HSE predicts that F6InScTl2 (R-3) has a computed band gap of 3.43 eV.

r2SCAN shifted to the HSE06 gap gives BNaRaS3 (C2/m) a refractive index at 589 nm (at 30° from c) of 1.96, a refractive index at 589 nm (along b) of 2.22 and a refractive index at 589 nm (at 18° from a) of 2.22.

r²SCAN predicts that Co3Mn (Fm-3m) has an interband ε2 (0.5 eV) of 27, an interband ε2 (0.75 eV) of 15, an interband ε2 (1 eV) of 25, an interband ε2 (1.25 eV) of 36, an interband ε2 (1.5 eV) of 36 and an interband ε2 (2 eV) of 20.

r²SCAN gives NbS12Y6 (R-3) a lowest optical phonon at the zone centre (negative if imaginary) of 30.23 cm⁻¹.

r2SCAN+U gives MgCrO3 (P-1) a mean spins with what they induce (Cr) of 2 μB.

r²SCAN predicts that Ta4TiW (C2/m) has an elastic constant (C46) of -1.2 GPa.

r²SCAN gives GaNb6Ni (Pm-3) a magnetisation of 0.16 T and a spin polarisation at Fermi level of 6 %.

r2SCAN+rVV10 shifted to the HSE06 gap predicts that Cl6Cs2HgSn (Fm-3m) has a direct absorption at 589 nm of 42 per μm and an efficiency of an ideal solar cell 0.5 μm thick by direct absorption of 9.8 %.

MACE-MPA-0 (machine-learned potential) predicts that CrGa6Zn6 (C2/m) has a bulk modulus of 62 GPa.

r2SCAN with HSE06 band edges gives interstitial molybdenum in MoO12Se3Y2 (P-1) a zero phonon line (electron capture at charge +3) of 2.27 eV, a relaxation energy (electron capture at charge +3) of 0.36 eV, a mean phonon energy (electron capture at charge +3) of 121 meV, a classical barrier to nonradiative capture (electron capture at charge +3) of 2.55 eV and an emission peak if radiative (electron capture at charge +3) of 1.91 eV.

r2SCAN+rVV10 predicts that PdH (Fm-3m) has a cohesive energy of 3.47 eV per atom. In experiments on PdH (Fm-3m), the cohesive energy is 3.29 eV per atom.

r²SCAN gives Mg2GeSe4 (Pnma) a rms displacement along one axis at 298 K (Mg) of 0.119 Å, a rms displacement along one axis at 298 K (Ge) of 0.094 Å and a rms displacement along one axis at 298 K (Se) of 0.101 Å.